Calculated properties

L10 CuNi
functional: RPBE
unit cell volume: 23.37 Å³
number of atoms in the cell: 2

Rb4H4Te2O10·10H2O (space group P-1)
functional: r²SCAN
cell volume (Z = 1): 527.5 Å³

Cu2In3 (space group P-3m1)
functional: BEEF-vdW
cell volume V (5 atoms): 105.3 Å³

Zr₂Br₆Cl (space group C2/m)
functional: vdW-DF-cx
cell volume V (36 atoms): 1105 Å³
volume per atom: 30.70 Å³

Ti₄Ir₃ (space group I4/mmm)
functional: r²SCAN
cell volume V: 211.3 Å³
number of formula units Z: 2

AgC₅N₆H₃ (space group P2₁/c)
functional: r²SCAN
unit cell volume (Z = 4): 646.3 Å³

La₂CuSnO₆ (space group P2₁/c)
functional: r²SCAN
unit cell volume: 262.6 Å³
number of atoms in the cell: 20

GeC₂O₆ (space group C222)
functional: PBEsol
conventional cell volume: 188.8 Å³
number of atoms in the cell: 18
volume per atom: 10.49 Å³

KMgBiCl₆ (space group P312)
functional: r2SCAN+D3(BJ)-ATM
cell volume (9 atoms): 264.5 Å³

VMo₂ (space group P3̄m1)
functional: r²SCAN
volume of the conventional unit cell (3 atoms): 44.56 Å³

RbScS₂ (space group P3̄m1)
functional: PET-OMAD-S (machine-learned potential)
unit cell volume (4 atoms): 94.92 Å³

AlIn2Sb3 (space group Imm2)
functional: PBEsol
unit cell volume (48 atoms): 1233 Å³
volume per atom: 25.69 Å³

hcp metallic lithium (space group P6₃/mmc)
functional: PET-OMAD-S (machine-learned potential)
unit cell volume (2 atoms): 40.51 Å³
volume per atom: 20.25 Å³

LaAg₅ (space group P6/mmm)
functional: r2SCAN+D3(BJ)
conventional cell volume (6 atoms): 124.6 Å³
volume per atom: 20.77 Å³

AuTlAsCl (space group P3m1)
functional: rev-vdW-DF2
volume of the unit cell (4 atoms): 125.2 Å³

YInF₆ (space group P1̄)
functional: r²SCAN
volume of the unit cell (Z = 2): 201.3 Å³
volume per atom: 12.58 Å³

MgLaNi2Bi2 (space group P-3m1)
functional: AM05
volume of the unit cell (Z = 1): 126.0 Å³

iron monotelluride (space group P6₃/mmc)
functional: r²SCAN
conventional cell volume: 79.87 Å³
number of formula units Z: 2
volume per atom: 19.97 Å³

C18H24O2 (space group P-1)
functional: r2SCAN+rVV10
unit cell volume (Z = 1): 352.9 Å³
volume per atom: 8.020 Å³

LiCrTiO4 (space group Imma)
functional: PBEsol
cell volume: 280.7 Å³
number of atoms in the cell: 28
volume per atom: 10.03 Å³

SrCuHfO₄ (space group I4mm)
functional: AM05
cell volume V: 171.8 Å³
number of atoms in the cell: 14

Na₃GaSiO₅ (space group Pna2₁)
functional: r²SCAN
volume of the unit cell: 516.4 Å³
number of atoms in the cell: 40

Ca₅Ga₂Sb₆ (space group Pbam)
functional: r2SCAN+rVV10
unit cell volume (Z = 2): 747.0 Å³

CaCo₂O₄ (space group Cmcm)
functional: LDA
volume of the unit cell: 252.5 Å³
number of atoms in the cell: 28

Ta3AlC2 (space group P63/mmc)
functional: PBEsol
unit cell volume (12 atoms): 157.0 Å³

L12 NbRu₃ (space group Pm3̄m)
functional: PBEsol
cell volume (Z = 1): 57.18 Å³
volume per atom: 14.30 Å³

Li3Pa2PuSe6 (space group C2/m)
functional: r²SCAN
volume of the conventional unit cell (24 atoms): 569.5 Å³

CaF2-type platinum dialuminide
functional: r²SCAN
volume of the unit cell (Z = 4): 205.8 Å³
volume per atom: 17.15 Å³

SiGe (space group Cm)
functional: GFN1-xTB (tight binding)
volume of the conventional unit cell: 461.4 Å³
number of atoms in the cell: 20

NbAuSn₂ (space group P2₁/m)
functional: r²SCAN
volume of the unit cell: 1580 Å³
number of atoms in the cell: 72

LiZrPd₆ (space group P4/mmm)
functional: r²SCAN
cell volume V (Z = 1): 122.4 Å³

Mg₃Ir₂PtIn₃ (space group P6̄2m)
functional: PBEsol
conventional cell volume: 156.9 Å³
number of formula units Z: 1